DFT results

At the PBE+D3(BJ) level, beta-zirconium nitride chloride shows a volume of the conventional unit cell (hexagonal axes) of 309.2 Å³, a number of formula units Z of 6 and a volume per atom of 17.18 Å³. At the GGA-PBEsol level, BaSrF4 (P4/mmm) shows a volume of the conventional unit cell of 105.4 Å³ and a number of formula units Z of 1. At the r²SCAN level, intermetallic Sc2Au2Sn (P4/mbm) shows a volume of the conventional unit cell (10 atoms) of 203.5 Å³. At the r²SCAN level, La17Al4Ge9N33 (F-43m) shows a volume of the conventional unit cell of 3838 Å³ and a number of formula units Z of 4. At the r²SCAN level, c-boron phosphide shows a volume of the conventional unit cell (Z = 4) of 93.36 Å³. At the HSE level, La16Mo7O44(SeO4) (Cm) shows a volume of the conventional unit cell (144 atoms) of 2310 Å³ and a volume per atom of 16.04 Å³. According to GGA-PBEsol, NbTi3Si2Ge2 (Pmmm) has a volume of the conventional unit cell (Z = 1) of 121.5 Å³ and a volume per atom of 15.19 Å³. According to r²SCAN, Pt3Sn2Sb (platinum tin antimonide) (Cmcm) has a volume of the conventional unit cell (24 atoms) of 490.6 Å³ and a volume per atom of 20.44 Å³.